compound, symmetry, functional, remark, result
triclinic Ge1 Mg1 N4 Si1 Zn1, P1, DFT-LDA, doubtful: the cell isn't fully relaxed, volume of the conventional unit cell 171.5 Å³; number of formula units Z 2; volume per atom 10.72 Å³
Th2Pd3Ge4, Cmcm, DFT (r2SCAN), -, cell volume 705.2 Å³; number of atoms in the cell 36
tetragonal Cu2 Nb1 Pt1, P4/mmm, PET-MAD-S 1.6 (machine-learned potential), -, volume of the unit cell 57.51 Å³; number of formula units Z 1; volume per atom 14.38 Å³
orthorhombic Ge6 N8 Sr1, Imm2, DFT (r2SCAN), -, unit cell volume 408.0 Å³; number of atoms in the cell 30
orthorhombic Ge3 Pb4 Sn1, Pmm2, DFT (PBEsol), -, cell volume 269.6 Å³; number of formula units Z 1
trigonal Bi1 La7 O48 Rb24 Sb16, P-3m1, DFT (r2SCAN), -, cell volume 2053 Å³; number of atoms in the cell 96
tetragonal As1 Si1 V1, P4/nmm, DFT (r2SCAN), -, unit cell volume (Z = 2) 85.44 Å³
rhombohedral Cd1 Mg1 O6 Sn2, R3, SevenNet-0+D3(BJ) (machine-learned potential), -, volume of the conventional unit cell (hexagonal axes) 369.4 Å³; number of formula units Z 3
tetragonal Cr1 O6 Re1, P4/mmm, DFT (r2SCAN), -, cell volume V 99.21 Å³; number of atoms in the cell 8; volume per atom 12.40 Å³
PtPdS4, P2/m, DFT-LDA, -, cell volume V (6 atoms) 96.91 Å³
tetragonal Na3AsS4 (sodium tetrathioarsenate), P-421c, PET-OMat-S+D3(BJ) (machine-learned potential), -, unit-cell volume (Z = 2) 334.4 Å³; volume per atom 20.90 Å³
rhombohedral Hf2 N1 Zn1, R-3m, DFT (PBEsol), -, "unit cell volume (hexagonal axes, Z = 3) 181.5 Å³; volume per atom 15.12 Å³"
orthorhombic Br3 Cl3 W2, Pmmn, r2SCAN+U+rVV10, -, cell volume V 441.8 Å³; number of atoms in the cell 16; volume per atom 27.61 Å³
MgZnO2, I41/amd, DFT (PBEsol), -, conventional cell volume 152.8 Å³; number of atoms in the cell 16
monoclinic Ag1 Co1 Mg2 Zn2, C2/m, DFT (r2SCAN), -, unit cell volume (Z = 2) 187.6 Å³
monoclinic Cd2 Mg2 S1 Te3, Cm, DFT (r2SCAN), -, unit-cell volume 504.9 Å³; number of atoms in the cell 16
tetragonal Hf2 Si2 Ta1, P4/mbm, DFT (r2SCAN), -, unit cell volume 171.0 Å³; number of atoms in the cell 10
orthorhombic Hg2 Pb1 Se6 Zn3, Pmm2, hybrid DFT (HSE06), -, unit cell volume (Z = 1) 330.6 Å³
K2AgCuF6, Fm-3m, r2SCAN+U, -, cell volume V 584.8 Å³; number of formula units Z 4
tetragonal Ge1 Sc2 Te4, I-4m2, DFT (PBE), -, unit-cell volume 411.3 Å³; number of atoms in the cell 14
wurtzite cadmium(II) selenide, -, DFT (PBE), -, volume of the conventional unit cell 119.4 Å³; number of formula units Z 2
Pd6ZnBi, P4/mmm, DFT (r2SCAN), -, unit cell volume (8 atoms) 126.9 Å³; volume per atom 15.86 Å³
tetragonal Ca3 Cl10 Cs4, I4/mmm, r2SCAN+rVV10, -, conventional cell volume (34 atoms) 1103 Å³
tetragonal Ca2 Ir1 La2, P4/mmm, DFT (r2SCAN), -, volume of the conventional unit cell 185.1 Å³; number of formula units Z 1